Simulation summary

Formula	Symmetry	Functional	Result
zirconium silicon selenide	P4/nmm, No. 129	r²SCAN	resistivity at 300 K (a) 16 μΩ cm; resistivity at 300 K (c) 60 μΩ cm
SmNiSi2 (samarium nickel silicide)	Cmcm, No. 63	r²SCAN	resistivity at 300 K (a) 17 μΩ cm; resistivity at 300 K (b) 31 μΩ cm; resistivity at 300 K (c) 15 μΩ cm
CoPt5	P4/mmm	PBEsol	resistivity at 300 K (a) 11 μΩ cm; resistivity at 300 K (c) 16 μΩ cm
HfRh4Zn2In intermetallic	P4/mmm, No. 123	r²SCAN	resistivity at 300 K (a) 8.0 μΩ cm; resistivity at 300 K (c) 6.7 μΩ cm
Ca2PdPt2 intermetallic	Immm, No. 71	PBEsol with spin–orbit coupling	resistivity at 300 K (a) 15 μΩ cm; resistivity at 300 K (b) 15 μΩ cm; resistivity at 300 K (c) 23 μΩ cm